## Bi3Ba4 in No. 220
DFT-r2SCAN results
phonon energy at which the cumulative resistivity at 77 K reaches 50% of its total: 6.4 meV